Calculated properties

rVV10 gives ZrCl (space group P-3m1) a conventional cell volume of 90.13 Å³ and a number of formula units Z of 2. PBEsol predicts that ScIn2AlN4 (space group Pm) has a conventional cell volume of 110.3 Å³ and a number of formula units Z of 1. r2SCAN predicts that GaAlNP (space group No. 17) has a conventional cell volume of 121.1 Å³, a number of atoms in the cell of 8 and a volume per atom of 15.13 Å³. LDA gives Pb<sub>4</sub>SeTe<sub>3</sub> (space group No. 166) a conventional cell volume (hexagonal axes, 24 atoms) of 750.9 Å³ and a volume per atom of 31.29 Å³. LDA predicts that Ni3PdGeSi3 (space group Pm) has a conventional cell volume (Z = 1) of 100.8 Å³. PET-MAD-S 1.6 (machine-learned potential) predicts that AuZn (space group Pmma) (remark: doubtful) has a conventional cell volume (4 atoms) of 62.37 Å³ and a volume per atom of 15.59 Å³. SG4 gives PdPtH<sub>6</sub> (space group No. 148) a conventional cell volume (hexagonal axes, Z = 3) of 188.4 Å³. r2SCAN gives Cu<sub>3</sub>VTe<sub>3</sub>Se (space group No. 160) a conventional cell volume (hexagonal axes, 24 atoms) of 594.0 Å³. PBEsol gives LaGdNi<sub>4</sub>Ga<sub>2</sub> (space group No. 187) a conventional cell volume of 135.2 Å³ and a number of atoms in the cell of 8. vdW-DF2 predicts that IrGe (space group No. 62) has a conventional cell volume (Z = 4) of 143.8 Å³. LDA predicts that Pt<sub>2</sub>As (space group No. 139) has a conventional cell volume of 100.4 Å³, a number of formula units Z of 2 and a volume per atom of 16.74 Å³. r2SCAN gives NaPt<sub>2</sub>Se<sub>3</sub> (space group No. 186) a conventional cell volume (24 atoms) of 550.8 Å³. r2SCAN gives BeV<sub>2</sub>N<sub>4</sub> (space group No. 122) a conventional cell volume of 290.1 Å³ and a number of formula units Z of 4. optB86b-vdW gives CaSn<sub>3</sub>Te<sub>4</sub> (space group No. 221) a conventional cell volume of 256.2 Å³ and a number of atoms in the cell of 8. r2SCAN+U gives alpha-manganese(II) pyrovanadate (space group No. 2) a conventional cell volume of 562.3 Å³ and a number of formula units Z of 4. SevenNet-0 (machine-learned potential) gives ZrTe (zirconium monotelluride) (space group No. 187) a conventional cell volume (Z = 1) of 48.54 Å³. OFR2 gives HfInZn (space group No. 129) a conventional cell volume (Z = 2) of 122.0 Å³. PBEsol gives ScAl<sub>6</sub>BAs<sub>8</sub> (space group No. 156) a conventional cell volume (Z = 1) of 356.1 Å³ and a volume per atom of 22.26 Å³. PBE predicts that beta-tin elemental silicon has a conventional cell volume (4 atoms) of 61.36 Å³. r2SCAN predicts that YZnPO (space group No. 166) has a conventional cell volume (hexagonal axes, Z = 6) of 394.1 Å³. PBEsol gives hexagonal-diamond germanium (space group No. 194) a conventional cell volume (4 atoms) of 91.86 Å³. r2SCAN predicts that K<sub>2</sub>InGaS<sub>4</sub> (space group No. 82) has a conventional cell volume of 432.9 Å³ and a number of formula units Z of 2. TM gives TlCuF<sub>3</sub> (space group No. 221) a conventional cell volume (5 atoms) of 67.93 Å³. r2SCAN predicts that CuGa<sub>3</sub>O<sub>5</sub> (space group No. 11) has a conventional cell volume of 387.4 Å³ and a number of atoms in the cell of 36. MACE-MPA-0 (machine-learned potential) gives PdRu<sub>6</sub> (space group No. 12) a conventional cell volume (14 atoms) of 198.5 Å³. r2SCAN gives ZrV<sub>2</sub>Pd<sub>9</sub> (space group No. 166) a conventional cell volume (hexagonal axes) of 543.6 Å³ and a number of atoms in the cell of 36. PBEsol predicts that C54 titanium digermanide has a conventional cell volume of 372.0 Å³ and a number of atoms in the cell of 24. PBEsol gives SnGe<sub>5</sub>S<sub>3</sub>Te<sub>3</sub> (space group No. 8) a conventional cell volume (Z = 2) of 576.4 Å³ and a volume per atom of 24.02 Å³. PET-OMat-S (machine-learned potential) predicts that FeB (space group P-6m2) has a conventional cell volume of 16.21 Å³ and a number of formula units Z of 1. r2SCAN gives Sc<sub>4</sub>GeTe<sub>3</sub> (space group No. 139) a conventional cell volume of 392.2 Å³ and a number of atoms in the cell of 16. SevenNet-l3i5 (machine-learned potential) predicts that NbPdAl (space group No. 107) has a conventional cell volume (6 atoms) of 96.08 Å³ and a volume per atom of 16.01 Å³. EAM (force field) predicts that Ti<sub>2</sub>PtNiAl<sub>2</sub> (space group No. 187) has a conventional cell volume (Z = 1) of 95.07 Å³.